AlGaAg2Te4 [I-4]; r²SCAN+rVV10; nearest neighbours (Al–Te) 2.62 Å; nearest neighbours (Ga–Te) 2.63 Å; nearest neighbours (Ag–Te) 2.77 Å
strontium bromide (SrBr2) [Pnma]; r²SCAN+rVV10; nearest neighbours (Sr–Br) 3.06 Å